[TPSS] MgSn2TeO6 (No. 225): volume of the unit cell = 502.1 Å³, number of atoms in the cell = 40, volume per atom = 12.55 Å³
[DFT-r2SCAN] RbAsS2 (No. 166): volume of the unit cell (hexagonal axes) = 292.4 Å³, number of formula units Z = 3, volume per atom = 24.37 Å³
[DFT-PBEsol] MoPt6Pd intermetallic (No. 123): volume of the unit cell = 119.3 Å³, number of atoms in the cell = 8, volume per atom = 14.91 Å³
[DFT-r2SCAN] lithium cobalt arsenide (LiCoAs) (No. 129): volume of the unit cell = 85.98 Å³, number of atoms in the cell = 6, volume per atom = 14.33 Å³
[DFT-r2SCAN] Sc6CoTe2 (P-62m): volume of the unit cell = 195.5 Å³, number of formula units Z = 1
[DFT-r2SCAN] Ti3W15In2 intermetallic (No. 123): volume of the unit cell (Z = 1) = 329.6 Å³
[PET-MAD (a learned potential that was trained on r²SCAN), at its own relaxed structure and not DFT's] CaC2-type lutetium dicarbide: volume of the unit cell (Z = 2) = 76.62 Å³
[DFT-PBEsol] CsYCdSe3 (Cmcm): volume of the unit cell (24 atoms) = 733.7 Å³
[r²SCAN+rVV10] BiSiSe3 (R-3): volume of the unit cell (hexagonal axes) = 821.4 Å³, number of atoms in the cell = 30
[DFT-r2SCAN] tantalum vanadium nitride (Ta3V5N10) (No. 63): volume of the unit cell (72 atoms) = 711.4 Å³
[DFT-PBE] HfW2N3 (P-3m1): volume of the unit cell (6 atoms) = 64.40 Å³
[DFT-r2SCAN] rubidium tantalum tungsten oxide (RbTaWO6) (No. 74): volume of the unit cell (Z = 4) = 555.8 Å³
[DFT-HSE06] MgAlAsTe (No. 29): volume of the unit cell (16 atoms) = 442.4 Å³
[r²SCAN+rVV10] potassium silver neptunium selenide (K2Ag2NpSe4) (No. 12): volume of the unit cell = 473.8 Å³, number of atoms in the cell = 18
[MACE-MPA-0+D3(BJ) (machine-learned potential)] potassium lanthanum telluride (KLaTe2) (No. 166): volume of the unit cell (hexagonal axes) = 455.2 Å³, number of atoms in the cell = 12
[DFT-PBEsol] lithium indium bismuth sulfide (Li2InBiS4) (No. 12): volume of the unit cell = 312.6 Å³, number of atoms in the cell = 16
[r²SCAN+rVV10] Dy4HgSe2 (R-3m): volume of the unit cell (hexagonal axes, Z = 3) = 548.3 Å³, volume per atom = 26.11 Å³
[DFT-r2SCAN] Au2CuSbSe4 (No. 121): volume of the unit cell (16 atoms) = 407.6 Å³
[r²SCAN+SOC] Sn4TeSeS6 (R3m): volume of the unit cell (hexagonal axes, 36 atoms) = 916.6 Å³, volume per atom = 25.46 Å³
[r²SCAN+rVV10] Sr2OsRuFe2Si4 (No. 21) (remark: not the ground state): volume of the unit cell = 348.4 Å³, number of atoms in the cell = 20
[r²SCAN0] monoclinic CDP (No. 11): volume of the unit cell = 230.1 Å³, number of atoms in the cell = 16, volume per atom = 14.38 Å³
[r²SCAN+rVV10] K5Sc3Mo2S10 (C2/m): volume of the unit cell = 870.0 Å³, number of atoms in the cell = 40
[r²SCAN+rVV10] gadolinium iron silicide (GdFeSi) (No. 129): volume of the unit cell = 109.4 Å³, number of formula units Z = 2
[r²SCAN+D4] rock-salt cuprous bromide: volume of the unit cell (8 atoms) = 150.8 Å³